DFT results

Task: estimate the r²SCAN + spin-orbit coupling result for holes in La3CuSiS7 in P63.
Answer: maximum PF/τ at 300 K 5.0 ×10¹⁰ W/(m K² s), maximum PF/τ at 600 K 6.3 ×10¹⁰ W/(m K² s) and maximum PF/τ at 900 K 7.9 ×10¹⁰ W/(m K² s)

Q: What does Boltzmann equation in PET-MAD, on a structure that the potential relaxed and DFT didn't give for Cu2S in P43212 (temperature: 300)?
A: The mean ratio of phonon linewidth to phonon frequency at 300 K from the Boltzmann equation with MLIP force constants is 6.34 %.

Task: estimate the a learned potential result for amorphous Ga$_8$Si$_5$As$_{29}$Se$_{58}$.
Answer: ρ 4.171 g cm⁻³, atomic density (N) 33.712 atoms/nm³ and average coordination 2.612

Task: estimate the DFT-HSE06 result for CuYCaTe$_2$Se in Cmcm.
Answer: theoretical smallest direct gap 1.60 eV, theoretical band-gap energy (incl. SOC) 1.01 eV and theoretical E$_g$^dir (with SOC) 1.46 eV